Compound; Space group; System; Theory; Remark; Result; measured
Y2S3; R-3; in the Sc2S3 lattice; HSE12+SOC; -; calculated lowest direct bandgap 3.552 eV; unstrained Y2S3 (monoclinic, P21/m): band gap 2.58 eV
MgFe6P4; P-6m2; -; DFT-r2SCAN; -; "3d orbital population per Fe atom (occupied states) 6.9; band center ε_3d − E_F of occupied Fe states -2.74 eV; 3p orbital population per P atom (occupied states) 3.9; band center ε_3p − E_F of occupied P states -5.23 eV"; -
CuCoPtS4; Imma; -; DFT-r2SCAN; -; heat of formation -0.5 eV atom⁻¹; -
Lu4Se3S3; Pmc21; -; PET-OMat-S (machine-learned potential); without LO-TO splitting; highest Γ-point phonon frequency 310 cm-1; -